Calculated properties

According to DFT-r2SCAN, GaZn7La2 in P4mm has a unit cell volume of 193.8 Å³, a number of atoms in the cell of 10 and a volume per atom of 19.38 Å³.
At the CHGNet 0.3.0 (machine-learned potential) level, NbTiZrN3 in Imm2 shows a volume of the conventional unit cell of 131.3 Å³ and a number of atoms in the cell of 12.
According to DFT-r2SCAN, Ir2RhCu in Pmm2 has a unit cell volume (4 atoms) of 54.03 Å³.
According to HSE06+D3, SnS in Pnma has a volume of the unit cell of 184.4 Å³ and a number of formula units Z of 4.
According to DFT-r2SCAN, U5Ge4 in P6_3/mcm has a volume of the conventional unit cell of 416.3 Å³ and a number of formula units Z of 2.
At the DFT-r2SCAN level, SnCa3N3 in R-3 shows a volume of the unit cell (hexagonal axes, 42 atoms) of 774.5 Å³.
At the DFT-PBE level, NbY2LaO7 in Cmcm shows a volume of the conventional unit cell (Z = 4) of 609.8 Å³.
At the rev-vdW-DF2 level, N in P6_3/mmc (remark: doubtful: two programs disagree under rev-vdW-DF2) shows a unit cell volume of 87.78 Å³ and a number of atoms in the cell of 4.
At the DFT-r2SCAN level, In2PBi in R3m shows a unit cell volume (hexagonal axes) of 380.5 Å³ and a number of formula units Z of 3.
According to DFT-PBEsol, Ga2PAs in Pmn2_1 has a cell volume of 170.7 Å³ and a number of atoms in the cell of 8.
At the DFT-r2SCAN level, AuCoCa2N in P4/mmm shows a unit cell volume (5 atoms) of 89.75 Å³.
According to DFT-PBEsol, CSi2O6 in C222 has a volume of the conventional unit cell of 208.8 Å³, a number of formula units Z of 2 and a volume per atom of 11.60 Å³.
At the r2SCAN+rVV10 level, Hf5In12Sc13CsSe36 in P2/m shows a volume of the conventional unit cell of 1853 Å³ and a number of atoms in the cell of 67.
According to r2SCAN+SOC, V2CGe in R3m has a cell volume V (hexagonal axes) of 140.2 Å³, a number of formula units Z of 3 and a volume per atom of 11.69 Å³.
At the revPBE+D3 level, Na3P in Immm shows a volume of the conventional unit cell of 167.2 Å³ and a number of atoms in the cell of 8.
At the DFT-r2SCAN level, Ru19Nd5P12 in P-62m shows a cell volume V (36 atoms) of 546.1 Å³.
According to PET-MAD-S 1.6 (machine-learned potential), Zr6CuTe2 in P-62m has a volume of the conventional unit cell (Z = 1) of 193.6 Å³.
At the DFT (LDA) level, LuBa2PO6 in Fm-3m shows a conventional cell volume of 485.6 Å³ and a number of atoms in the cell of 40.
According to DFT-r2SCAN, Mg(HCO2)2 in P2_1/c has a unit cell volume (18 atoms) of 181.4 Å³ and a volume per atom of 10.08 Å³.
According to DFT-r2SCAN, AgTeO in P1 has a volume of the unit cell of 122.4 Å³ and a number of formula units Z of 2.
According to DFT (LDA), SnCaS2 in P4/mmm has a unit cell volume (Z = 1) of 90.27 Å³.
According to DFT-r2SCAN, hexagonal ReB2 in P6_3/mmc has a conventional cell volume (6 atoms) of 54.42 Å³ and a volume per atom of 9.070 Å³.
At the DFT-r2SCAN level, Mo3WO12 in Im-3m shows a unit cell volume of 436.0 Å³ and a number of formula units Z of 2.
According to rigid-ion Morse (force field), CaAl2ZrO6 in R32 has a unit cell volume (hexagonal axes) of 298.4 Å³ and a number of atoms in the cell of 30.
According to MS1, Pd2Si in Fm-3m has a unit-cell volume (Z = 4) of 181.0 Å³.
According to r2SCAN+rVV10, Bi3AlInCu3 in P1 has a volume of the unit cell (80 atoms) of 1758 Å³.
According to r2SCAN+rVV10, C12H8N4O14Pr2 in C2/c has a cell volume of 1864 Å³, a number of formula units Z of 4 and a volume per atom of 11.65 Å³.
According to BEEF-vdW, PdBaH3 in Pm-3m has a unit cell volume of 65.15 Å³, a number of atoms in the cell of 5 and a volume per atom of 13.03 Å³.
At the DFT-r2SCAN level, CuNi6Fe in P4/mmm shows a cell volume V of 86.00 Å³ and a number of atoms in the cell of 8.
At the DFT-r2SCAN level, Zr8O3N in C2/m shows a unit cell volume of 388.1 Å³ and a number of formula units Z of 2.
At the PET-OMat-S (machine-learned potential) level, AlYMgGe2 in P3m1 shows a cell volume (5 atoms) of 110.4 Å³.
According to PET-OMAD-S+D3(BJ) (machine-learned potential), SnCs2Br2I2 in I4/mmm has a conventional cell volume (Z = 2) of 587.6 Å³ and a volume per atom of 41.97 Å³.